DFT results

compound  symmetry  system  functional  result
InSbO<sub>4</sub>  P2<sub>1</sub>/c, no. 14  at T = 300 K  DFT (r2SCAN)  third- to second-order force ratio F<sub>3</sub>/F<sub>2</sub> in percent at classical thermal displacements 13; percentage contribution of four-phonon processes to the scattering of heat-carrying phonons 4; off-diagonal contribution to lattice thermal conductivity in percent 1
Dy<sub>2</sub>TiO<sub>5</sub>  Pnma, no. 62  at T = 300 K  DFT (r2SCAN)  third- to second-order force ratio F<sub>3</sub>/F<sub>2</sub> in percent at classical thermal displacements 14; percentage contribution of four-phonon processes to the scattering of heat-carrying phonons 3; off-diagonal contribution to lattice thermal conductivity in percent 7
eta-Nb<sub>3</sub>Cr<sub>3</sub>C  -  at T = 600 K  DFT (r2SCAN)  third- to second-order force ratio F<sub>3</sub>/F<sub>2</sub> in percent at classical thermal displacements 16; percentage contribution of four-phonon processes to the scattering of heat-carrying phonons 7; off-diagonal contribution to lattice thermal conductivity in percent 5
LiSrBO<sub>3</sub>  P2<sub>1</sub>/c, no. 14  at T = 600 K  DFT (r2SCAN)  third- to second-order force ratio F<sub>3</sub>/F<sub>2</sub> in percent at classical thermal displacements 21; percentage contribution of four-phonon processes to the scattering of heat-carrying phonons 14; off-diagonal contribution to lattice thermal conductivity in percent 26
Sn<sub>4</sub>TeS<sub>3</sub>  Pm, no. 6  at T = 300 K  r²SCAN+rVV10  third- to second-order force ratio F<sub>3</sub>/F<sub>2</sub> in percent at classical thermal displacements 22; percentage contribution of four-phonon processes to the scattering of heat-carrying phonons 14; off-diagonal contribution to lattice thermal conductivity in percent 9
HgZnSe<sub>2</sub>  Pmn2<sub>1</sub>, no. 31  at T = 300 K  r²SCAN+rVV10  third- to second-order force ratio F<sub>3</sub>/F<sub>2</sub> in percent at classical thermal displacements 24; percentage contribution of four-phonon processes to the scattering of heat-carrying phonons 38; off-diagonal contribution to lattice thermal conductivity in percent 13
RbGaCr<sub>2</sub>O<sub>8</sub>  C2/m, no. 12  at T = 300 K  DFT (r2SCAN)  third- to second-order force ratio F<sub>3</sub>/F<sub>2</sub> in percent at classical thermal displacements 14